ordered Cd<sub>0.375</sub>Hg<sub>0.625</sub>O [P1], under an applied pressure of 4 GPa by r2SCAN+D3(BJ) => a 6.010 Å, cell parameter along the b axis 6.041 Å, unit cell dimension c 6.688 Å, mass per unit volume 10.87 g/cc, avg. NN distance r<sub>NN</sub> 2.124 Å, shortest bond length from Cd to its first coordination sphere 2.267 Å
Ge3Si3N8 [Cc] by r2SCAN => a 7.998 Å, cell parameter along the b axis 13.85 Å, unit cell dimension c 5.766 Å
Na<sub>2</sub>PtTe<sub>2</sub> [Cmc2<sub>1</sub>], iodine on the tellurium site (5-fold site), sublattice concentration 1/12 by r2SCAN => a 3.947 Å, cell parameter along the b axis 11.49 Å, unit cell dimension c 12.19 Å, average nearest-neighbor distance at the 2-coordinate dopant site 2.783 Å, relative change in mean atomic volume 0.653 %
B<sub>3</sub>P<sub>2</sub>Sb [Imm2], under an applied pressure of 4 GPa by r2SCAN => a 3.330 Å, cell parameter along the b axis 10.01 Å, unit cell dimension c 4.740 Å, mass per unit volume 4.544 g/cc, avg. NN distance r<sub>NN</sub> 1.983 Å, shortest bond length from B to its first coordination sphere 1.936 Å
Co<sub>3</sub>Cu<sub>4</sub> [R-3m], nickel on the copper site (next to 6 Co and 6 Cu), dopant: Ni, 6.25% by r2SCAN => a 2.478 Å, unit cell dimension c 44.22 Å, average nearest-neighbor distance at the 12-coordinate dopant site 2.500 Å, relative change in mean atomic volume -0.544 %
KRuO<sub>3</sub> [R-3] by r2SCAN => a 5.373 Å, unit cell dimension c 17.25 Å, mass per unit volume 4.347 g/cc, avg. NN distance r<sub>NN</sub> 2.087 Å
alpha-Co [P6<sub>3</sub>/mmc] by r2SCAN => a 2.467 Å, unit cell dimension c 4.017 Å [lab value: a = 2.507, c = 4.069 Å (α, hP2, 298 K)]
LiSrAl<sub>3</sub>N<sub>4</sub> [P-1] by PBE+D3 => a 5.819 Å, cell parameter along the b axis 7.449 Å, unit cell dimension c 9.895 Å, α 83.51 degrees, lattice parameter β 76.79 degrees, lattice angle γ 79.55 degrees
ordered ZnSi<sub>0.5</sub>Ge<sub>0.5</sub>P<sub>2</sub> [Pm] by r2SCAN => a 6.589 Å, cell parameter along the b axis 3.808 Å, unit cell dimension c 6.619 Å, mass per unit volume 3.771 g/cc, avg. NN distance r<sub>NN</sub> 2.265 Å, average distance from Si to its 4 nearest neighbors 2.316 Å
ordered Ga<sub>0.25</sub>Sc<sub>0.25</sub>In<sub>0.5</sub>N [Cm], -2% biaxial strain parallel to (100) by HSE06 => a 10.62 Å, cell parameter along the b axis 3.131 Å, unit cell dimension c 5.416 Å, mass per unit volume 7.489 g/cc, avg. NN distance r<sub>NN</sub> 2.178 Å, shortest bond length from N to its first coordination sphere 2.138 Å
hexagonal MoP, +2% biaxial strain parallel to (11-20) by r2SCAN => a 3.274 Å, unit cell dimension c 3.243 Å, mass per unit volume 7.125 g/cc, avg. NN distance r<sub>NN</sub> 2.472 Å, shortest bond length from P to its first coordination sphere 2.472 Å, longest center-to-vertex distance in the P coordination polyhedron 2.491 Å [lab value: unstrained MoP (hP2, P-6m2): a = 3.23 Å; unstrained MoP (hexagonal, P-6m2): density = 7.34 g/cm³ (298 K)]
In<sub>2</sub>GaAs<sub>3</sub> [I4/mmm] by r2SCAN => a 3.951 Å, unit cell dimension c 16.70 Å, mass per unit volume 6.678 g/cc, avg. NN distance r<sub>NN</sub> 2.743 Å